Simulation summary

r2SCAN meta-GGA predicts that MgRh5Ti4 (P4/mmm, No. 123) (remark: elastically unstable) has a calculated density of 8.20 g/cc. r2SCAN + spin-orbit coupling gives electrons in ZrNI (R-3m) (remark: The undoped crystal's own electrons and holes change the coefficient by 10 μV/K or more up to 10¹⁸ per cm³ at 600 K and up to 10¹⁹ at 900 K, and the second set's often at heavier doping and lower temperature too. Those values hang on the gap, and on giving electrons and holes the same relaxation time. r2SCAN usually makes a gap too narrow. HSE06 gives these bands a gap of 1.07 eV) a (PF/τ)_max (300 K) of 12 ×10¹⁰ W/(m K² s), a (PF/τ)_max (600 K) of 23 ×10¹⁰ W/(m K² s) and a (PF/τ)_max (900 K) of 35 ×10¹⁰ W/(m K² s). r2SCAN meta-GGA gives CdHgMg2Te4 (P3m1, No. 156) (+1% biaxial strain in the (0001) plane) a lowest q = 0 optical phonon frequency ν_opt (minus sign if imaginary) of 21.50 1/cm. DFT (PBEsol) predicts that Lu4N3 (I-43m, No. 217) has a rigidity modulus of 107 GPa and a Young's modulus of 256 GPa. r2SCAN meta-GGA predicts that a neutral Nb vacancy defect in NbO (Pm-3m, No. 221) (Nb-rich) has a ΔEf of 1.6 eV. r2SCAN meta-GGA predicts that BiPbPd2 (Cm, No. 8) has a mean Bader basin volume V_Bader of Pd of 19.0 Å3, a mean Bader basin volume V_Bader of Pb of 22.6 Å3 and a mean Bader basin volume V_Bader of Bi of 24.0 Å3. r2SCAN+rVV10 gives C12H14N4S2 (P-1, No. 2) an elastic stiffness C24 of -3.3 GPa, an elastic stiffness C25 of 0.8 GPa, an elastic stiffness C26 of -5.7 GPa, an elastic stiffness C34 of 2.8 GPa, an elastic stiffness C35 of 0.8 GPa and an elastic stiffness C36 of -1.9 GPa. DFT (PBEsol) predicts that CuO2Sr (Cmcm, No. 63) (remark: doubtful) has an average volume per atom of 13 Å³ per atom.